Calculated properties

- LaGa2Al2 in I4/mmm, Lu substituting for La, 1 in 9: HSE06 DOS within ~0.4 eV of E$_{F}$ 0.384 states/eV per atom
- Pd$_{5}$Al$_{3}$ in Pbam, cadmium-for-palladium substitution (next to 6 Al and 7 Pd), 10% Cd-doped: HISS DOS within ~0.4 eV of E$_{F}$ 0.263 states/eV per atom
- La$_{5}$Nb$_{2}$O$_{12}$ in C2/m: PBEsol DOS within ~0.4 eV of E$_{F}$ 0.105 states/eV per atom
- CoSi in C2/m: SCAN+rVV10 DOS within ~0.4 eV of E$_{F}$ 0.492 states/eV per atom
- In5GaP2Sb4 in P1, Cd substituting for In (site 3 of 5), 1 in 10: PBEsol DOS within ~0.4 eV of E$_{F}$ 0.182 states/eV per atom
- AlIn5P6 in P-31m: HSE06 DOS within ~0.4 eV of E$_{F}$ 0.267 states/eV per atom, arithmetic mean of the Voigt and Reuss shear moduli 24.36 GPa, polycrystalline Young's modulus (Hill) 66.99 GPa, maximum zone-centre phonon frequency ω$_{max}$ of the modelled cell 292.5 cm^-1, ν (Hill average) 0.375, v$_{L}$ (polycrystal) 4.744 km/s
- IrCo$_{2}$Ni$_{8}$ in C2/m, -2% [010] uniaxial strain: PBEsol DOS within ~0.4 eV of E$_{F}$ 1.363 states/eV per atom, spin polarisation near the Fermi level -43.43 %, maximum local spin moment 1.733 μB, energy relative to the unstrained structure 2.328 meV/atom, uniaxial tensile stress (negative in compression) -3.365 GPa
- SrPd$_{4}$Ag in F$\bar{4}$3m: r²SCAN DOS within ~0.4 eV of E$_{F}$ 0.590 states/eV per atom